Calculated properties

With r2SCAN, we obtain for tetragonal Fe₂IrAl₂ in I4/mmm (elements: metals) an energy of the cheapest swap of two unlike atoms of 0.69 eV.